We ran r²SCAN on triclinic Cu21 Mn3 O32 P5 Si3 in P1, triclinic and found that its unit-cell volume is 771.2 Å³ and its number of atoms in the cell is 64. We ran PET-OMat-S (machine-learned potential) on NiAs-type MnSe and found that its unit-cell volume is 76.49 Å³, its number of atoms in the cell is 4 and its volume per atom is 19.12 Å³. We ran r²SCAN on tetragonal B2 Rh5 Sc2 Te1 in P4/mbm, tetragonal and found that its unit-cell volume (20 atoms) is 280.4 Å³ and its volume per atom is 14.02 Å³. When rhombohedral Mo1 Ti3 V1 in R3m, rhombohedral is calculated with r²SCAN, the unit-cell volume (hexagonal axes) is 242.9 Å³ and the number of atoms in the cell is 15. We ran SevenNet-l3i5 (machine-learned potential) on tetragonal Cu1 Pt1 Ti2 in P4/mmm, tetragonal and found that its unit-cell volume (Z = 1) is 60.89 Å³. When rhombohedral Ag1 O3 Ta1 in R3c, rhombohedral is calculated with B3LYP, the unit-cell volume (hexagonal axes) is 375.9 Å³, the number of atoms in the cell is 30 and the volume per atom is 12.53 Å³. We ran PBEsol on monoclinic Mo1 Ni1 Ru1 in C2/m, monoclinic and found that its unit-cell volume (Z = 4) is 157.0 Å³ and its volume per atom is 13.09 Å³. When SnSi5 in C222 is calculated with MACE-MPA-0 (machine-learned potential), the unit-cell volume (24 atoms) is 546.5 Å³.